crystal, symmetry, functional, result
ordered Cs0.5Li1.5NpS3, C2/m, r²SCAN+rVV10, energy above the ground-state hull 101 meV atom⁻¹; cohesive energy (E_coh) 4.46 eV per atom; theoretical density 4.44 g cm⁻³; formation energy per atom including spin-orbit coupling -1.605 eV per atom
Cd1 H6 I2 N2, C2/m, r²SCAN+rVV10, cadmium electric field gradient (V_zz) -17.3 ×10²¹ V/m²; EFG asymmetry parameter η at the Cd site 0.02; nitrogen electric field gradient (V_zz) -5.10 ×10²¹ V/m²; EFG asymmetry parameter η at the N site 0.03; absolute value of the nuclear quadrupole coupling constant of nitrogen 2.52 MHz; maximum nitrogen nuclear quadrupole resonance (NQR) frequency 1.91 MHz
Br2 Cs2 I4 Te1, I4/mmm, r²SCAN+rVV10, iodine electric field gradient (V_zz) 59.2 ×10²¹ V/m²; EFG asymmetry parameter η at the I site 0.00; absolute value of the nuclear quadrupole coupling constant of iodine 986 MHz; maximum iodine nuclear quadrupole resonance (NQR) frequency 296 MHz; bromine electric field gradient (V_zz) 38.5 ×10²¹ V/m²; EFG asymmetry parameter η at the Br site 0.00
lithium indium chloride (LiInCl4), C2/m, r²SCAN+rVV10, formation enthalpy -1.67 eV per atom